DFT results

When VFe3Co2 in No. 12 is calculated with DFT-r2SCAN, the zz component of the V electric-field-gradient tensor in its principal axis system is 1.20 ×10²¹ V/m², the asymmetry parameter of the electric field gradient at V is 0.57, the absolute value of eQV_zz/h at the vanadium nucleus is 1.51 MHz and the frequency of the uppermost V NQR line is 0.313 MHz.
We ran r²SCAN+rVV10 on LiCaBiCl6 in No. 163 and found that its zz component of the Li electric-field-gradient tensor in its principal axis system is 0.00 ×10²¹ V/m², its zz component of the Ca electric-field-gradient tensor in its principal axis system is 0.51 ×10²¹ V/m², its asymmetry parameter of the electric field gradient at Ca is 0.00, its absolute value of eQV_zz/h at the calcium nucleus is 0.507 MHz, its frequency of the uppermost Ca NQR line is 0.109 MHz and its zz component of the Bi electric-field-gradient tensor in its principal axis system is 3.98 ×10²¹ V/m².
When LiGaZrCl6 in P-31c is calculated with r²SCAN+rVV10, the zz component of the Cl electric-field-gradient tensor in its principal axis system is 5.83 ×10²¹ V/m², the asymmetry parameter of the electric field gradient at Cl is 0.51, the absolute value of eQV_zz/h at the chlorine nucleus is 11.5 MHz and the frequency of the uppermost Cl NQR line is 6.00 MHz.
We ran DFT-r2SCAN on BaSc2(P2O7)2 in No. 2 and found that its zz component of the Ba electric-field-gradient tensor in its principal axis system is -11.2 ×10²¹ V/m², its asymmetry parameter of the electric field gradient at Ba is 0.99, its absolute value of eQV_zz/h at the barium nucleus is 63.7 MHz, its frequency of the uppermost Ba NQR line is 36.6 MHz, its zz component of the Sc electric-field-gradient tensor in its principal axis system is -0.88 ×10²¹ V/m² and its asymmetry parameter of the electric field gradient at Sc is 0.70.
We ran DFT-r2SCAN on Ta2VRh9 in P4/mmm and found that its zz component of the Ta electric-field-gradient tensor in its principal axis system is -0.51 ×10²¹ V/m², its asymmetry parameter of the electric field gradient at Ta is 0.00, its absolute value of eQV_zz/h at the tantalum nucleus is 39.2 MHz, its frequency of the uppermost Ta NQR line is 8.40 MHz, its zz component of the V electric-field-gradient tensor in its principal axis system is 0.18 ×10²¹ V/m² and its asymmetry parameter of the electric field gradient at V is 0.00.
We ran r²SCAN+rVV10 on TlBr2 in No. 88 and found that its zz component of the Br electric-field-gradient tensor in its principal axis system is 43.9 ×10²¹ V/m², its asymmetry parameter of the electric field gradient at Br is 0.15, its absolute value of eQV_zz/h at the bromine nucleus is 328 MHz and its frequency of the uppermost Br NQR line is 164 MHz.
We ran DFT-r2SCAN on SrAu4In in No. 216 and found that its zz component of the Sr electric-field-gradient tensor in its principal axis system is 0.00 ×10²¹ V/m² and its zz component of the In electric-field-gradient tensor in its principal axis system is 0.00 ×10²¹ V/m².
We ran DFT-r2SCAN on Zr5RhSb3 in No. 193 and found that its zz component of the Rh electric-field-gradient tensor in its principal axis system is -7.96 ×10²¹ V/m², its asymmetry parameter of the electric field gradient at Rh is 0.00, its zz component of the Sb electric-field-gradient tensor in its principal axis system is 5.47 ×10²¹ V/m², its asymmetry parameter of the electric field gradient at Sb is 0.13, its absolute value of eQV_zz/h at the antimony nucleus is 71.8 MHz and its frequency of the uppermost Sb NQR line is 21.5 MHz.
When Ga2GeO5 in No. 58 is calculated with DFT-r2SCAN, the zz component of the Ge electric-field-gradient tensor in its principal axis system is 4.48 ×10²¹ V/m², the asymmetry parameter of the electric field gradient at Ge is 0.65, the absolute value of eQV_zz/h at the germanium nucleus is 21.2 MHz and the frequency of the uppermost Ge NQR line is 3.41 MHz.
When KTl2CdCl5 in No. 71 is calculated with r²SCAN+rVV10, the zz component of the K electric-field-gradient tensor in its principal axis system is 0.71 ×10²¹ V/m², the asymmetry parameter of the electric field gradient at K is 0.96, the absolute value of eQV_zz/h at the potassium nucleus is 1.03 MHz, the frequency of the uppermost K NQR line is 0.588 MHz, the zz component of the Tl electric-field-gradient tensor in its principal axis system is -7.64 ×10²¹ V/m² and the asymmetry parameter of the electric field gradient at Tl is 0.27.
When Ga5Sn2 in No. 12 is calculated with DFT-r2SCAN, the zz component of the Sn electric-field-gradient tensor in its principal axis system is 6.56 ×10²¹ V/m² and the asymmetry parameter of the electric field gradient at Sn is 0.05.
When Ni2ScSnO6 in No. 146 is calculated with r²SCAN+U, the zz component of the Sc electric-field-gradient tensor in its principal axis system is 2.05 ×10²¹ V/m², the asymmetry parameter of the electric field gradient at Sc is 0.00, the absolute value of eQV_zz/h at the scandium nucleus is 10.9 MHz, the frequency of the uppermost Sc NQR line is 2.33 MHz, the zz component of the Sn electric-field-gradient tensor in its principal axis system is 3.96 ×10²¹ V/m² and the asymmetry parameter of the electric field gradient at Sn is 0.00.
When ZrTiV4 in No. 119 is calculated with DFT-r2SCAN, the zz component of the Zr electric-field-gradient tensor in its principal axis system is 7.56 ×10²¹ V/m², the asymmetry parameter of the electric field gradient at Zr is 0.00, the absolute value of eQV_zz/h at the zirconium nucleus is 32.2 MHz, the frequency of the uppermost Zr NQR line is 9.65 MHz, the zz component of the Ti electric-field-gradient tensor in its principal axis system is -2.47 ×10²¹ V/m² and the asymmetry parameter of the electric field gradient at Ti is 0.00.
We ran DFT-r2SCAN on K2TeO4 in No. 70 and found that its zz component of the O electric-field-gradient tensor in its principal axis system is 14.5 ×10²¹ V/m², its asymmetry parameter of the electric field gradient at O is 0.08, its absolute value of eQV_zz/h at the oxygen nucleus is 8.99 MHz and its frequency of the uppermost O NQR line is 2.69 MHz.
When RbPbClF2 in No. 63 is calculated with DFT-r2SCAN, the zz component of the Rb electric-field-gradient tensor in its principal axis system is 1.45 ×10²¹ V/m², the asymmetry parameter of the electric field gradient at Rb is 0.82, the absolute value of eQV_zz/h at the rubidium nucleus is 4.66 MHz, the frequency of the uppermost Rb NQR line is 2.58 MHz, the zz component of the Pb electric-field-gradient tensor in its principal axis system is -13.5 ×10²¹ V/m² and the asymmetry parameter of the electric field gradient at Pb is 0.83.
We ran DFT-r2SCAN on Sc3NiPt2 in No. 164 and found that its zz component of the Ni electric-field-gradient tensor in its principal axis system is 0.40 ×10²¹ V/m², its asymmetry parameter of the electric field gradient at Ni is 0.00, its absolute value of eQV_zz/h at the nickel nucleus is 1.57 MHz and its frequency of the uppermost Ni NQR line is 0.786 MHz.
We ran r²SCAN+U on Sr2ZrVO6 in P21/c and found that its zz component of the Sr electric-field-gradient tensor in its principal axis system is -3.30 ×10²¹ V/m², its asymmetry parameter of the electric field gradient at Sr is 0.44, its absolute value of eQV_zz/h at the strontium nucleus is 24.3 MHz, its frequency of the uppermost Sr NQR line is 3.99 MHz, its zz component of the Zr electric-field-gradient tensor in its principal axis system is 6.07 ×10²¹ V/m² and its asymmetry parameter of the electric field gradient at Zr is 0.39.
When MgRhAg2 in No. 123 is calculated with DFT-r2SCAN, the zz component of the Mg electric-field-gradient tensor in its principal axis system is 1.24 ×10²¹ V/m², the asymmetry parameter of the electric field gradient at Mg is 0.00, the absolute value of eQV_zz/h at the magnesium nucleus is 5.97 MHz, the frequency of the uppermost Mg NQR line is 1.79 MHz, the zz component of the Rh electric-field-gradient tensor in its principal axis system is -4.54 ×10²¹ V/m² and the asymmetry parameter of the electric field gradient at Rh is 0.00.
When KNaLiBr3 in No. 11 is calculated with r²SCAN+rVV10, the zz component of the K electric-field-gradient tensor in its principal axis system is 0.95 ×10²¹ V/m², the asymmetry parameter of the electric field gradient at K is 0.31, the absolute value of eQV_zz/h at the potassium nucleus is 1.39 MHz, the frequency of the uppermost K NQR line is 0.706 MHz, the zz component of the Na electric-field-gradient tensor in its principal axis system is 0.29 ×10²¹ V/m² and the asymmetry parameter of the electric field gradient at Na is 0.51.
We ran r²SCAN+rVV10 on C16H20Mo6N6NiO22 in No. 2 and found that its zz component of the Ni electric-field-gradient tensor in its principal axis system is -2.90 ×10²¹ V/m², its asymmetry parameter of the electric field gradient at Ni is 0.11, its absolute value of eQV_zz/h at the nickel nucleus is 11.4 MHz and its frequency of the uppermost Ni NQR line is 5.70 MHz.
We ran r²SCAN+rVV10 on C12H10Cl3NO3S in No. 11 and found that its zz component of the N electric-field-gradient tensor in its principal axis system is 3.46 ×10²¹ V/m², its asymmetry parameter of the electric field gradient at N is 0.03, its absolute value of eQV_zz/h at the nitrogen nucleus is 1.71 MHz, its frequency of the uppermost N NQR line is 1.29 MHz, its zz component of the S electric-field-gradient tensor in its principal axis system is -1.43 ×10²¹ V/m² and its asymmetry parameter of the electric field gradient at S is 0.08.
When HgMnF2 in R-3m is calculated with r²SCAN+U+rVV10, the zz component of the Mn electric-field-gradient tensor in its principal axis system is 4.79 ×10²¹ V/m², the asymmetry parameter of the electric field gradient at Mn is 0.00, the absolute value of eQV_zz/h at the manganese nucleus is 38.2 MHz, the frequency of the uppermost Mn NQR line is 11.5 MHz, the zz component of the F electric-field-gradient tensor in its principal axis system is -3.40 ×10²¹ V/m² and the asymmetry parameter of the electric field gradient at F is 0.00.
When NaLiB2N2H10 in No. 2 is calculated with r²SCAN+rVV10, the zz component of the Na electric-field-gradient tensor in its principal axis system is 0.63 ×10²¹ V/m², the asymmetry parameter of the electric field gradient at Na is 0.78, the absolute value of eQV_zz/h at the sodium nucleus is 1.58 MHz, the frequency of the uppermost Na NQR line is 0.865 MHz, the zz component of the Li electric-field-gradient tensor in its principal axis system is -0.21 ×10²¹ V/m² and the asymmetry parameter of the electric field gradient at Li is 0.41.
We ran DFT-r2SCAN on Hf4GaPN2 in P-6m2 and found that its zz component of the Ga electric-field-gradient tensor in its principal axis system is -15.5 ×10²¹ V/m², its asymmetry parameter of the electric field gradient at Ga is 0.00, its absolute value of eQV_zz/h at the gallium nucleus is 64.0 MHz, its frequency of the uppermost Ga NQR line is 32.0 MHz, its zz component of the P electric-field-gradient tensor in its principal axis system is 1.05 ×10²¹ V/m² and its asymmetry parameter of the electric field gradient at P is 0.00.